| crystal | symmetry | system | method | theoretical Eg [eV] |
|---|---|---|---|---|
| InTeBr | Pnnm | - | DFT-HSE06 | 2.4 |
| Li3MoF6 | Fm-3m | at 15 GPa | WC | 1.2 |